Computed values

Within r2SCAN+U, MgNiFe4O8 [R3m] is found to have an average Bader volume of Mg of 5.2 Å3, an average Bader volume of Ni of 8.6 Å3, an average Bader volume of Fe of 8.0 Å3 and an average Bader volume of O of 12.9 Å3.
Hg [No. 166] was studied in DFT-r2SCAN, where its average Bader volume of Hg equals 27.0 Å3.
Within DFT-r2SCAN, PdRb₂F₄ [No. 123] is found to have an average Bader volume of Rb of 24.7 Å3, an average Bader volume of Pd of 18.6 Å3 and an average Bader volume of F of 15.8 Å3.
Within DFT-r2SCAN, Mo₆AgS₈ Chevrel phase is found to have an average Bader volume of Ag of 20.6 Å3, an average Bader volume of Mo of 13.2 Å3 and an average Bader volume of S of 21.8 Å3.